Compound  Space group  System  Functional  Computed VBM–CBM gap [eV]
Li2MnUCl8  P2/m  -  hybrid DFT (HSE06)  3.11
Pt₃CdO₆  Cmmm  at the lattice parameters of Pt₃ZnO₆  HSEsol  1.33